Formula & Space group & System & Functional & Remark & Magnetic moment [μ_B/atom] \\
\hline
Cu2ZnSnTe2Se2 & C2 & - & HSEsol & - & 0.0 \\
TaHfC$_2$ & No. 166 & - & DFT-PBEsol & - & 0.0 \\
Ta9C2N7 & R-3m & - & DFT (r2SCAN) & - & 0.0 \\
Ti$_2$HfSe$_4$ & No. 12 & - & DFT (r2SCAN) & - & 0.0 \\
UPa$_3$K$_4$O$_{12}$ & No. 229 & - & DFT (r2SCAN) & - & 0.1 \\
Hf3TaFe4 & P4/mmm & - & DFT (r2SCAN) & - & 0.0 \\
HfZrSnO6 & P-31c & - & r²SCAN+rVV10 & - & 0.0 \\
Lu$_3$Ca$_2$N$_4$ & No. 12 & - & DFT (r2SCAN) & the magnetic order is undecided & 0.1 \\
Sc2Ge & Pmma & - & DFT (r2SCAN) & the magnetic order is undecided & 0.0 \\
HfGaScO$_5$ & No. 11 & - & DFT (r2SCAN) & - & 0.0 \\
pyrochlore calcium pyroantimonate & - & - & r²SCAN+rVV10 & - & 0.0 \\
CoFeMn$_2$Y$_2$Ge$_4$ & No. 21 & - & DFT-PBEsol & - & 0.5 \\
AuCeOS & No. 67 & +1.8% shear, axes [010] and [001] & DFT (r2SCAN) & - & 0.2 \\
V$_2$SnO$_4$ & No. 14 & - & r²SCAN+U+rVV10 & - & 0.0 \\
HfCuAu & P4/nmm & - & DFT (r2SCAN) & - & 0.1 \\
PdIr$_3$Ce$_2$Si$_4$ & No. 115 & at 10 GPa & HSE12 & - & 0.2 \\